Computed values

HSE06 with r²SCAN's spin-orbit shift gives a bilayer with MoS₂ on top of PtO₂ a calculated band gap of the bottom layer of 3.43 eV and a calculated band gap of the top layer of 2.07 eV. HSE06 with r²SCAN's spin-orbit shift predicts that MoTe2 on MoSeS has a calculated band gap of the bottom layer of 1.94 eV and a calculated band gap of the top layer of 1.37 eV. HSE06 with r²SCAN's spin-orbit shift gives a bilayer with PtSe₂ on top of MoTe₂ a calculated band gap of the bottom layer of 1.367 eV and a calculated band gap of the top layer of 1.741 eV.